First-principles data

CsSeO₄ in P-1
functional: OFR2
remark: doubtful: it relaxed to a cell whose proportions differ from the given one's by over 8%
unit cell volume (12 atoms): 227.5 Å³
volume per atom: 18.95 Å³